{"formula": "lithium bismuthate (LiBiO3)", "sg": "R-3c", "xc": "DFT (r2SCAN)", "volume of the conventional unit cell (hexagonal axes, Z = 6) [Å³]": 357.7}
{"formula": "Na26Li2Mg24RhBi25", "sg": "P4", "xc": "r2SCAN+rVV10", "unit cell volume (Z = 1) [Å³]": 2182}
{"formula": "TiMoWO9", "sg": "P4mm", "xc": "DFT (PBEsol)", "unit cell volume [Å³]": 167.4, "number of formula units Z": 1}
{"formula": "Mo3IrCuAl3", "sg": "P3m1", "xc": "DFT (r2SCAN)", "conventional cell volume (8 atoms) [Å³]": 124.9}
{"formula": "CdI2-type tin diselenide", "xc": "DFT-LDA", "volume of the unit cell (Z = 1) [Å³]": 73.41, "volume per atom [Å³]": 24.47}
{"formula": "CrNi5", "sg": "Amm2", "xc": "DFT (PBEsol)", "unit cell volume [Å³]": 125.2, "number of formula units Z": 2, "volume per atom [Å³]": 10.43}
{"formula": "indium monosulfide (InS)", "sg": "Pnnm", "xc": "DFT (r2SCAN)", "unit cell volume (Z = 4) [Å³]": 199.8}
{"formula": "cesium hexafluoroplatinate(IV) (Cs2PtF6)", "sg": "P-3m1", "xc": "DFT (r2SCAN)", "volume of the unit cell (Z = 1) [Å³]": 167.4, "volume per atom [Å³]": 18.60}
{"formula": "PbHg2SeTe2", "sg": "Cm", "xc": "DFT (PBEsol)", "unit cell volume (Z = 4) [Å³]": 778.9, "volume per atom [Å³]": 32.45}
{"formula": "La2Pd2PSbO2", "sg": "P4mm", "xc": "SevenNet-0 (machine-learned potential)", "remark": "doubtful: it relaxed to a cell whose proportions differ from the given one's by over 8%", "unit-cell volume (8 atoms) [Å³]": 158.3}
{"formula": "Co5NiPt3", "sg": "P31m", "xc": "SOGGA11", "volume of the conventional unit cell (Z = 1) [Å³]": 117.5}
{"formula": "CuRh2Se4", "sg": "Fd-3m", "xc": "DFT (PBEsol)", "unit cell volume (56 atoms) [Å³]": 1070, "volume per atom [Å³]": 19.10}